Computed values

TiAuZn in P-62m; DFT (r2SCAN); V_zz at the Ti nucleus -2.47 ×10²¹ V/m²; titanium electric field gradient (EFG) asymmetry parameter 0.68; Ti NQCC (absolute value) 14.8 MHz; position of the highest-frequency peak in the titanium NQR spectrum 3.01 MHz; V_zz at the Zn nucleus 3.20 ×10²¹ V/m²; zinc electric field gradient (EFG) asymmetry parameter 0.09
Y3Lu3Ru4In2 in No. 139; PET-MAD-S 1.6 (machine-learned potential); Hill shear modulus 46.08 GPa; VRH Young's modulus 117.9 GPa; frequency of the highest optical mode at Γ in the computed cell 197.4 cm^-1; mixing enthalpy with respect to P4/mmm Y3Ru2In and P4/mmm Lu3Ru2In 8.817 meV per atom; polycrystalline Poisson's ratio ν (Hill average) 0.279; longitudinal sound velocity v_l (polycrystalline) 4.001 km/s
ZrTa2Al4 in I4/mmm; rSCAN; reflectance (589 nm) 51.90 %; optical constant n at 589 nm 3.487; extinction coefficient κ (λ = 589 nm) 2.977; optical constant n at 193 nm 1.916; extinction coefficient κ (λ = 193 nm) 2.678
Cu6Zn3Ga in No. 11; DFT (r2SCAN); bare plasma frequency ω_pl 8.20 eV; square root of the mean-square Fermi velocity 11.1 ×10⁵ m/s; ρ·λ 8.41 ×10⁻¹⁶ Ω m²; ω_p,min 7.92 eV; maximum plasma frequency 8.35 eV; resistivity × MFP along the best axis 8.06 ×10⁻¹⁶ Ω m²
Ca2YAu in No. 99; DFT (r2SCAN); spectral extent of optical hyperbolicity 0.00 eV; mean imaginary dielectric constant ε₂ due to interband transitions at wavelengths of 800 to 2500 nm 36
Na2MnV2S6 in No. 12; hybrid DFT (HSE06); calculated E_g^dir 0.30 eV
InAl2As3 in No. 9; GW (G₀W₀@r2SCAN); calculated VBM–CBM gap 2.25 eV
Ru2CoCu in No. 166; TM (remark: doubtful); magnetization M 0.32 μB/atom